Reported measurements

Measurements on NiS2 (for Ni) yield an ordered moment of 1.2 μB.

By experiment, one obtains for Nd2Fe12Si2B (P42/mnm, 16k2 site, for Fe, 2 K) an ordered moment of 2.3 μB.